{"compound": "iron gold fluoride (FeAuF6)", "space_group": "R-3, no. 148", "method": "PBE0", "conventional cell volume (hexagonal axes) [Å³]": 345.5, "number of atoms in the cell": 24, "volume per atom [Å³]": 14.39}
{"compound": "Li5Cu3O6(O2)2", "space_group": "C2/m, no. 12", "method": "GGA-PBE", "conventional cell volume (Z = 2) [Å³]": 351.0}
{"compound": "Sc2Co2Al intermetallic", "space_group": "Immm, no. 71", "method": "vdW-DF-cx", "conventional cell volume [Å³]": 154.3, "number of formula units Z": 2}
{"compound": "vanadium nickel germanide (V6Ni16Ge7)", "space_group": "Fm-3m, no. 225", "method": "GGA-PBE", "conventional cell volume (116 atoms) [Å³]": 1437}
{"compound": "KSr2NSe", "space_group": "P4/mmm, no. 123", "method": "vdW-DF3-opt1", "conventional cell volume (Z = 1) [Å³]": 130.4}
{"compound": "SnGe2S4O2", "space_group": "P1, no. 1", "method": "GGA-PBE", "conventional cell volume (Z = 1) [Å³]": 205.4}
{"compound": "thallium tin sulfide (Tl2SnS3)", "space_group": "Pnma, no. 62", "method": "r2SCAN+rVV10", "conventional cell volume [Å³]": 667.2, "number of formula units Z": 4}
{"compound": "fluorite-type cobalt disilicide", "space_group": "Fm-3m, no. 225", "method": "rSCAN", "conventional cell volume (12 atoms) [Å³]": 149.9, "volume per atom [Å³]": 12.49}
{"compound": "Ca5ZnO6", "space_group": "C2/m", "method": "r2SCANh", "conventional cell volume [Å³]": 312.2, "number of atoms in the cell": 24}
{"compound": "magnesium mercury selenide (MgHg3Se4)", "space_group": "Pm-3m, no. 221", "method": "PET-OMat-S (machine-learned potential)", "conventional cell volume [Å³]": 190.1, "number of formula units Z": 1, "volume per atom [Å³]": 23.76}
{"compound": "Co4PtGe4", "space_group": "I4/mmm", "method": "MACE-MPA-0 (machine-learned potential)", "conventional cell volume [Å³]": 240.9, "number of atoms in the cell": 18}
{"compound": "cadmium diarsenide", "space_group": "P43212, no. 96", "method": "HSE", "conventional cell volume [Å³]": 661.5, "number of formula units Z": 8}